Simulation summary

| formula | space group | functional | remark | result |
|---|---|---|---|---|
| AlInN2 | R-3m, #166 | DFT (PBEsol) | - | unit-cell volume (hexagonal axes) 124.8 Å³; number of formula units Z 3 |
| Sr3Zn3Si2Ge | R32, #155 | DFT (PBEsol) | - | volume of the conventional unit cell (hexagonal axes) 634.3 Å³; number of formula units Z 3 |
| PbCdSe2 | P4/mmm, #123 | DFT (LDA) | - | volume of the conventional unit cell (4 atoms) 98.37 Å³ |
| K3Bi8 | P-4m2, #115 | DFT (r2SCAN) | - | unit-cell volume 421.4 Å³; number of formula units Z 1 |
| Pt2FeCo | Imm2, #44 | SevenNet-0 (machine-learned potential) | - | volume of the unit cell (Z = 2) 108.4 Å³; volume per atom 13.55 Å³ |
| rock-salt BaS | Fm-3m | DFT (PBE) | - | unit cell volume (Z = 4) 265.4 Å³ |
| B5N3Sb2 | Imm2, #44 | mBEEF | - | unit cell volume 232.4 Å³; number of atoms in the cell 20 |
| BaHfN2 | P4/nmm, #129 | r2SCANh | - | unit cell volume 142.9 Å³; number of atoms in the cell 8 |
| Ti2V3Ru | P6_3/mmc, #194 | DFT (r2SCAN) | - | volume of the unit cell 177.1 Å³; number of formula units Z 2 |
| PbMn2Cl6 | P-31m | DFT (PBEsol) | - | unit cell volume (9 atoms) 222.7 Å³ |
| HfTiV2N4 | P2/m, #10 | MACE-MPA-0 (machine-learned potential) | - | unit cell volume 77.17 Å³; number of atoms in the cell 8 |
| Rb2Li2CaZnSe4 | C222, #21 | MACE-MPA-0+D3(BJ) (machine-learned potential) | - | volume of the unit cell 532.6 Å³; number of formula units Z 2 |
| LaTa2Fe3 | P4/mmm, #123 | r2SCAN+rVV10 | - | unit cell volume (Z = 1) 95.21 Å³; volume per atom 15.87 Å³ |
| SiSn | Imm2, #44 | DFT (r2SCAN) | - | volume of the conventional unit cell 228.7 Å³; number of formula units Z 4 |
| Mo8Co5Ir3 | Fmm2, #42 | DFT (PBEsol) | - | unit cell volume (Z = 4) 853.1 Å³; volume per atom 13.33 Å³ |
| Ga3Mo4Se10S | P321, #150 | r2SCAN+rVV10 | - | volume of the unit cell (Z = 2) 800.6 Å³ |
| monoclinic CuO | - | r2SCAN+U | - | unit-cell volume 84.88 Å³; number of atoms in the cell 8 |
| Yb3Ag2HgGe3 | Amm2, #38 | HSE12 | - | cell volume V (18 atoms) 399.4 Å³ |
| InGaAl3Sb5 | R3m, #160 | DFT (r2SCAN) | - | cell volume V (hexagonal axes, 30 atoms) 913.5 Å³ |
| TiPdPb | P-4m2 | DFT (r2SCAN) | - | unit cell volume (54 atoms) 1106 Å³; volume per atom 20.49 Å³ |
| TaV2Ge6 | C222, #21 | DFT (r2SCAN) | - | unit cell volume 270.5 Å³; number of formula units Z 2; volume per atom 15.03 Å³ |
| Ba4ZnCuH12 | Cmmm, #65 | DFT (PBEsol) | doubtful: it relaxed to a cell whose proportions differ from the given one's by over 8% | cell volume V 463.2 Å³; number of atoms in the cell 36 |
| Ba3InO | Pm-3m | DFT (PBEsol) | - | volume of the conventional unit cell 159.0 Å³; number of atoms in the cell 5 |
| α-Zn2V2O7 | - | DFT (r2SCAN) | - | conventional cell volume (Z = 4) 579.0 Å³ |
| ZnP4 | P4_12_12, #92 | DFT (r2SCAN) | - | volume of the conventional unit cell (Z = 4) 366.4 Å³ |
| RbGaTe2 | Ama2 | DFT (r2SCAN) | - | unit cell volume 688.3 Å³; number of formula units Z 4 |
| Mg3Au12Ga | P4/mmm, #123 | DFT (r2SCAN) | - | unit-cell volume 276.5 Å³; number of atoms in the cell 16 |
| CuMnO2 | P-1 | PET-OMat-S (machine-learned potential) | - | conventional cell volume 48.48 Å³; number of atoms in the cell 4 |
| Li3PS4 | I-43m | DFT (PBEsol) | - | unit-cell volume 272.6 Å³; number of formula units Z 2; volume per atom 17.03 Å³ |
| Sr2NbGaO6 | Fm-3m, #225 | DFT (PBE) | - | volume of the unit cell (Z = 4) 506.8 Å³ |
| antifluorite Rb2O | Fm-3m | DFT (r2SCAN) | - | cell volume 307.3 Å³; number of formula units Z 4 |
| TaFeIr2 | P4/mmm, #123 | DFT (r2SCAN) | - | conventional cell volume 57.68 Å³; number of formula units Z 1; volume per atom 14.42 Å³ |